Computed values

r2SCAN+rVV10 run on Sr4Rh in Cmmm finished: Sr-4d N(EF) per eV per Sr atom = 0.57, Rh-4d N(EF) per eV per Rh atom = 0.13
r2SCAN run on Ba2MgAu3Ga4 in P-4m2 finished: Ba-5d N(EF) per eV per Ba atom = 0.69, Au-5d N(EF) per eV per Au atom = 0.12, Ga-4s N(EF) per eV per Ga atom = 0.053, Ga-4p N(EF) per eV per Ga atom = 0.81
r2SCAN run on Sc6TeSe2S3 in C2/m finished: Sc-3d N(EF) per eV per Sc atom = 0.82, Te-5s N(EF) per eV per Te atom = 0.004, Te-5p N(EF) per eV per Te atom = 0.075, Se-4p N(EF) per eV per Se atom = 0.058, S-3p N(EF) per eV per S atom = 0.028
r2SCAN run on Ca2YZn2 in P4/mbm finished: Ca-3d N(EF) per eV per Ca atom = 0.66, Y-4d N(EF) per eV per Y atom = 1.31, Zn-3d N(EF) per eV per Zn atom = 0.008
r2SCAN run on Ni4Pt in Imma finished: Ni-3d N(EF) per eV per Ni atom = 1.16, Pt-5d N(EF) per eV per Pt atom = 0.57
r2SCAN run on Nb2FeRh5 in Pbam finished: Nb-4d N(EF) per eV per Nb atom = 0.24, Fe-3d N(EF) per eV per Fe atom = 0.35, Rh-4d N(EF) per eV per Rh atom = 0.42
r2SCAN run on Zr3Co2Si4 in C2/m finished: Zr-4d N(EF) per eV per Zr atom = 0.43, Co-3d N(EF) per eV per Co atom = 0.45, Si-3p N(EF) per eV per Si atom = 0.081
r2SCAN run on Y4Ir7Sn6 in Im-3m finished: Y-4d N(EF) per eV per Y atom = 0.40, Ir-5d N(EF) per eV per Ir atom = 0.36, Sn-5s N(EF) per eV per Sn atom = 0.011, Sn-5p N(EF) per eV per Sn atom = 0.14
r2SCAN run on Mg3NbPd4 in P4/mmm finished: Nb-4d N(EF) per eV per Nb atom = 1.31, Pd-4d N(EF) per eV per Pd atom = 0.15
r2SCAN+U run on Pu4Cl5F4 in I4/m finished: Pu-6d N(EF) per eV per Pu atom = 0.095, Pu-5f N(EF) per eV per Pu atom = 2.61, Cl-3p N(EF) per eV per Cl atom = 0.026, F-2p N(EF) per eV per F atom = 0.025
r2SCAN run on Ba2PdPtZn6 in Fm-3m finished: Ba-5d N(EF) per eV per Ba atom = 1.20, Pd-4d N(EF) per eV per Pd atom = 0.12, Pt-5d N(EF) per eV per Pt atom = 0.16, Zn-3d N(EF) per eV per Zn atom = 0.005
r2SCAN run on alpha-Ce in Fm-3m finished: Ce-5d N(EF) per eV per Ce atom = 0.40, Ce-4f N(EF) per eV per Ce atom = 1.01
r2SCAN run on Ce2N2H in P-3m1 finished: Ce-5d N(EF) per eV per Ce atom = 0.091, Ce-4f N(EF) per eV per Ce atom = 2.58, N-2p N(EF) per eV per N atom = 0.017, H-1s N(EF) per eV per H atom = 0.002
r2SCAN run on Zr6AgAs2 in P-62m finished: Zr-4d N(EF) per eV per Zr atom = 0.91, Ag-4d N(EF) per eV per Ag atom = 0.14, As-4s N(EF) per eV per As atom = 0.008, As-4p N(EF) per eV per As atom = 0.12
r2SCAN run on ZrPd7Sb2 in I4/mmm finished: Zr-4d N(EF) per eV per Zr atom = 0.19, Pd-4d N(EF) per eV per Pd atom = 0.20, Sb-5s N(EF) per eV per Sb atom = 0.030, Sb-5p N(EF) per eV per Sb atom = 0.54
r2SCAN+U run on YCu3Pt4O12 in Im-3 finished: Y-4d N(EF) per eV per Y atom = 0.042, Cu-3d N(EF) per eV per Cu atom = 0.35, Pt-5d N(EF) per eV per Pt atom = 0.60, O-2p N(EF) per eV per O atom = 0.11